Calculated properties

Calculations on the Mo-Rh-Cu compound MoRh2Cu in I4/mmm with r2SCAN yield a distance to the convex hull of 54 meV atom⁻¹, a cohesive energy of the solid of 5.24 eV/atom, a total density of states (TDOS) at E_F of 0.51 per eV per atom, a band-structure Sommerfeld coefficient γ_band of 4.80 mJ/(mol K²) and a crystallographic density D_x of 11.15 g/cm³.